First-principles data

Compound; Space group; Theory; Result
Ti₈O₁₃; No. 148; r²SCAN+U; shortest Ti–O distance 1.89 Å
Hg₄In₅Te; No. 12; r²SCAN+rVV10, from the Fermi surface; mean intraband plasma frequency 6.17 eV